Simulation summary

Crystal	Space group	System	Method	Energy cost of swapping two nearby atoms [eV]
GaAl3P4	P-43m	Al and Ga on each other's sites, charge: 0	DFT-r2SCAN	-0.01
Co2MnSi	P4/mmm	Mn and Si on each other's sites, charge: 0	DFT-r2SCAN	0.03
chalcopyrite CdGeAs2	I-42d	As and Ge on each other's sites, charge: 0	r2SCAN+rVV10	1.31